First-principles data

C14H20N2O10 (P-1, no. 2) | r2SCAN + spin-orbit coupling | spin-orbit-induced spin splitting in the valence band 0.00 meV | valence-band spin-splitting coefficient α 0.00 eV Å | spin splitting of the conduction band 0.00 meV | coefficient α of the linear-in-k spin splitting in the conduction band 0.00 eV Å
Rb2UOS3 (Immm, no. 71) | r2SCAN + spin-orbit coupling | spin-orbit-induced spin splitting in the valence band 0.00 meV | valence-band spin-splitting coefficient α 0.00 eV Å | spin splitting of the conduction band 0.00 meV | coefficient α of the linear-in-k spin splitting in the conduction band 0.00 eV Å
C7H10F6O3 (P21, no. 4) | r2SCAN + spin-orbit coupling | spin-orbit-induced spin splitting in the valence band 0.00 meV | spin splitting of the conduction band 0.00 meV
Rb2KNpO5 (Immm, no. 71) | r2SCAN + spin-orbit coupling | spin-orbit-induced spin splitting in the valence band 0.00 meV | valence-band spin-splitting coefficient α 0.00 eV Å | spin splitting of the conduction band 0.00 meV | coefficient α of the linear-in-k spin splitting in the conduction band 0.00 eV Å
KAlPo2 (I4/mcm, no. 140) | r2SCAN + spin-orbit coupling | spin-orbit-induced spin splitting in the valence band 0.00 meV | valence-band spin-splitting coefficient α 0.00 eV Å | spin splitting of the conduction band 0.00 meV | coefficient α of the linear-in-k spin splitting in the conduction band 0.00 eV Å
Rb3TaPo3Se (R3m) | r2SCAN + spin-orbit coupling | spin-orbit-induced spin splitting in the valence band 0.00 meV | spin splitting of the conduction band 1 meV | coefficient α of the linear-in-k spin splitting in the conduction band 0.07 eV Å
C17H16N2O3 (P-1) | r2SCAN + spin-orbit coupling | spin-orbit-induced spin splitting in the valence band 0.00 meV | valence-band spin-splitting coefficient α 0.00 eV Å | spin splitting of the conduction band 0.00 meV | coefficient α of the linear-in-k spin splitting in the conduction band 0.00 eV Å
Tl2Ca(CO3)2 (R-3m) | r2SCAN + spin-orbit coupling | spin-orbit-induced spin splitting in the valence band 0.00 meV | valence-band spin-splitting coefficient α 0.00 eV Å | spin splitting of the conduction band 0.00 meV | coefficient α of the linear-in-k spin splitting in the conduction band 0.00 eV Å
CsSnI3 (P4/mbm, no. 127) | r2SCAN + spin-orbit coupling | spin-orbit-induced spin splitting in the valence band 0.00 meV | valence-band spin-splitting coefficient α 0.00 eV Å | spin splitting of the conduction band 0.00 meV | coefficient α of the linear-in-k spin splitting in the conduction band 0.00 eV Å
RaCeN2 (P63/mmc, no. 194) | r2SCAN + spin-orbit coupling | spin-orbit-induced spin splitting in the valence band 0.00 meV | valence-band spin-splitting coefficient α 0.00 eV Å | spin splitting of the conduction band 0.00 meV | coefficient α of the linear-in-k spin splitting in the conduction band 0.00 eV Å
AcZnGeI (R-3m) | r2SCAN + spin-orbit coupling | spin-orbit-induced spin splitting in the valence band 0.00 meV | valence-band spin-splitting coefficient α 0.00 eV Å | spin splitting of the conduction band 0.00 meV | coefficient α of the linear-in-k spin splitting in the conduction band 0.00 eV Å
PbInCl3 (R-3, no. 148) | r2SCAN + spin-orbit coupling | spin-orbit-induced spin splitting in the valence band 0.00 meV | valence-band spin-splitting coefficient α 0.00 eV Å | spin splitting of the conduction band 0.00 meV | coefficient α of the linear-in-k spin splitting in the conduction band 0.00 eV Å
CaMgGe (P-62m, no. 189) | r2SCAN + spin-orbit coupling | spin-orbit-induced spin splitting in the valence band 0.00 meV | spin splitting of the conduction band 0.00 meV
NH4In(HPO3)2 (P63mc, no. 186) | r2SCAN + spin-orbit coupling | spin-orbit-induced spin splitting in the valence band 0.00 meV | spin splitting of the conduction band 0.00 meV
BaAc2H8 (Immm) | r2SCAN + spin-orbit coupling | spin-orbit-induced spin splitting in the valence band 0.00 meV | valence-band spin-splitting coefficient α 0.00 eV Å | spin splitting of the conduction band 0.00 meV | coefficient α of the linear-in-k spin splitting in the conduction band 0.00 eV Å
Cs2PtC2 (P-3m1) | r2SCAN + spin-orbit coupling | spin-orbit-induced spin splitting in the valence band 0.00 meV | valence-band spin-splitting coefficient α 0.00 eV Å | spin splitting of the conduction band 0.00 meV | coefficient α of the linear-in-k spin splitting in the conduction band 0.00 eV Å
monoclinic CsSnCl3 | r2SCAN + spin-orbit coupling | spin-orbit-induced spin splitting in the valence band 0.00 meV | valence-band spin-splitting coefficient α 0.00 eV Å | spin splitting of the conduction band 0.00 meV | coefficient α of the linear-in-k spin splitting in the conduction band 0.00 eV Å
BiSe2 (C2/m, no. 12) | r2SCAN + spin-orbit coupling | spin-orbit-induced spin splitting in the valence band 0.00 meV | valence-band spin-splitting coefficient α 0.00 eV Å | spin splitting of the conduction band 0.00 meV | coefficient α of the linear-in-k spin splitting in the conduction band 0.00 eV Å
delta-Y2S3 | r2SCAN + spin-orbit coupling | spin-orbit-induced spin splitting in the valence band 0.00 meV | valence-band spin-splitting coefficient α 0.00 eV Å | spin splitting of the conduction band 0.00 meV | coefficient α of the linear-in-k spin splitting in the conduction band 0.00 eV Å
Ca2VN3 (C2/c, no. 15) | r2SCAN + spin-orbit coupling | spin-orbit-induced spin splitting in the valence band 0.00 meV | valence-band spin-splitting coefficient α 0.00 eV Å | spin splitting of the conduction band 0.00 meV | coefficient α of the linear-in-k spin splitting in the conduction band 0.00 eV Å
Sr2SnAsP (P21/m, no. 11) | r2SCAN + spin-orbit coupling | spin-orbit-induced spin splitting in the valence band 0.00 meV | valence-band spin-splitting coefficient α 0.00 eV Å | spin splitting of the conduction band 0.00 meV | coefficient α of the linear-in-k spin splitting in the conduction band 0.00 eV Å
KTlHfF6 (P-31c, no. 163) | r2SCAN + spin-orbit coupling | spin-orbit-induced spin splitting in the valence band 0.00 meV | valence-band spin-splitting coefficient α 0.00 eV Å | spin splitting of the conduction band 0.00 meV | coefficient α of the linear-in-k spin splitting in the conduction band 0.00 eV Å
Ca3Ga2N4 (C2/m, no. 12) | r2SCAN + spin-orbit coupling | spin-orbit-induced spin splitting in the valence band 0.00 meV | valence-band spin-splitting coefficient α 0.00 eV Å | spin splitting of the conduction band 0.00 meV | coefficient α of the linear-in-k spin splitting in the conduction band 0.00 eV Å
C6H6N2O2S (P21/c, no. 14) | r2SCAN + spin-orbit coupling | spin-orbit-induced spin splitting in the valence band 0.00 meV | valence-band spin-splitting coefficient α 0.00 eV Å | spin splitting of the conduction band 0.00 meV | coefficient α of the linear-in-k spin splitting in the conduction band 0.00 eV Å